Computed values

TiMgSb2O8 (P2), temperature: 300, grain: 20 by Boltzmann equation in PET-MAD, on a structure that the potential relaxed and DFT didn't -> average lattice thermal conductivity at 300 K for a grain size of 20 nm (BTE, machine-learning potential) 4.02 W/m-K
CaSr3O4 (Cmmm), temperature: 300, grain: 20 by Boltzmann equation in PET-MAD, on a structure that the potential relaxed and DFT didn't -> average lattice thermal conductivity at 300 K for a grain size of 20 nm (BTE, machine-learning potential) 2.78 W/m-K
Mg3NiO4 (Pm-3m), temperature: 300, grain: 20 by Boltzmann equation in PET-OMat, on a structure that the potential relaxed and DFT didn't -> average lattice thermal conductivity at 300 K for a grain size of 20 nm (BTE, machine-learning potential) 8.54 W/m-K
HfO2 (I41/amd), temperature: 300, grain: 20 by Boltzmann equation in PET-MAD, on a structure that the potential relaxed and DFT didn't -> average lattice thermal conductivity at 300 K for a grain size of 20 nm (BTE, machine-learning potential) 6.19 W/m-K